Simulation summary

When Ga4NP2Bi (space group Pmm2, #25) is calculated with rev-vdW-DF2, the unit-cell volume (Z = 1) is 164.9 Å³.